Calculated properties

BaTb2NiO5 in Immm, orthorhombic, calculated at 300 K
functional: r2SCAN+U
κph ∥ a: 4.1 W/(m·K)
κL along b: 3.3 W/(m·K)
c-axis lattice thermal conductivity: 2.6 W/(m·K)

IrSbS4 in C2/m, monoclinic, calculated at 600 K
functional: r2SCAN+rVV10
κL: 13 W/(m·K)
isotopically pure κph: 14 W/(m·K)
κL at 100 nm grain size: 8.4 W/(m·K)
lattice thermal diffusivity αL: 7.0 mm²/s
CV per unit volume: 1.92 MJ/(m³ K)
anharmonic linewidth/frequency (heat-capacity-weighted, %): 1.3

Cu3TaTeSe2S in Cm, monoclinic, calculated at 600 K
functional: r²SCAN
κL: 2.1 W/(m·K)
isotopically pure κph: 2.1 W/(m·K)
κL at 100 nm grain size: 1.4 W/(m·K)
lattice thermal diffusivity αL: 1.2 mm²/s
CV per unit volume: 1.76 MJ/(m³ K)
anharmonic linewidth/frequency (heat-capacity-weighted, %): 5.9

NaLiNb2O4 in P-3m1, trigonal, calculated at 300 K
functional: r²SCAN
κL: 20 W/(m·K)
isotopically pure κph: 20 W/(m·K)
κL at 100 nm grain size: 14 W/(m·K)
lattice thermal diffusivity αL: 6.4 mm²/s
CV per unit volume: 3.08 MJ/(m³ K)
anharmonic linewidth/frequency (heat-capacity-weighted, %): 1.4

Ca4DyO(BO3)3 in Cm, monoclinic, calculated at 300 K
functional: r²SCAN
κph ∥ a: 1.4 W/(m·K)

NaVO2F2 in P21, monoclinic, calculated at 300 K
functional: r²SCAN
κph ∥ a: 2.0 W/(m·K)
κL along b: 4.0 W/(m·K)
c-axis lattice thermal conductivity: 1.6 W/(m·K)

CsCeCuS3 in Cmcm, orthorhombic, calculated at 300 K
functional: r2SCAN+rVV10
κph ∥ a: 3.2 W/(m·K)
κL along b: 1.1 W/(m·K)
c-axis lattice thermal conductivity: 2.6 W/(m·K)

Ba2NiIrO6 in Fm-3m, at 300 K
functional: r2SCAN+U
κL: 6.7 W/(m·K)
isotopically pure κph: 6.8 W/(m·K)
κL at 100 nm grain size: 4.7 W/(m·K)
lattice thermal diffusivity αL: 2.6 mm²/s
CV per unit volume: 2.61 MJ/(m³ K)
anharmonic linewidth/frequency (heat-capacity-weighted, %): 1.6

MgCdSn2As4 in I-4, tetragonal, calculated at 300 K
functional: r2SCAN+rVV10
κL: 7.5 W/(m·K)
isotopically pure κph: 7.6 W/(m·K)
κL at 100 nm grain size: 3.0 W/(m·K)
lattice thermal diffusivity αL: 5.3 mm²/s
CV per unit volume: 1.41 MJ/(m³ K)
anharmonic linewidth/frequency (heat-capacity-weighted, %): 0.98

Ga4V2O9 in P-3c1, trigonal, calculated at 600 K
functional: r2SCAN+U
κL: 3.4 W/(m·K)
isotopically pure κph: 3.4 W/(m·K)
κL at 100 nm grain size: 3.0 W/(m·K)
lattice thermal diffusivity αL: 0.86 mm²/s
CV per unit volume: 3.88 MJ/(m³ K)
anharmonic linewidth/frequency (heat-capacity-weighted, %): 6.5

CoMnSc2O6 in P21/c, monoclinic, calculated at 600 K
functional: r2SCAN+U
κph ∥ a: 2.7 W/(m·K)
κL along b: 2.8 W/(m·K)
c-axis lattice thermal conductivity: 2.4 W/(m·K)

BaSbO2Cl in Cmcm, orthorhombic, calculated at 600 K
functional: r²SCAN
κL: 2.1 W/(m·K)
isotopically pure κph: 2.1 W/(m·K)
κL at 100 nm grain size: 1.8 W/(m·K)
lattice thermal diffusivity αL: 1.1 mm²/s
CV per unit volume: 1.89 MJ/(m³ K)
anharmonic linewidth/frequency (heat-capacity-weighted, %): 5.8